DFT results

GeSe (space group Cmcm)
functional: r²SCAN+rVV10
exfoliation energy: 28.0 meV/Å²
exfoliation energy without the dispersion term: 10.8 meV/Å²

HfBr (space group #166)
functional: r²SCAN+rVV10
exfoliation energy: 18.4 meV/Å²
exfoliation energy without the dispersion term: 2.58 meV/Å²

CuPd2Te6 (space group #162)
functional: r²SCAN+rVV10
exfoliation energy: 49.2 meV/Å²
exfoliation energy: 230 meV/atom
exfoliation energy from a better stacking: 49.5 meV/Å²
layer states at Fermi level: 0.81 per eV per atom
layer work function: 4.95 eV

SrFeP (space group #129)
functional: r²SCAN+rVV10
exfoliation energy: 63.0 meV/Å²
exfoliation energy: 155 meV/atom
layer states at Fermi level: 0.73 per eV per atom
layer work function: 3.31 eV
layer thickness between outermost nuclei: 5.45 Å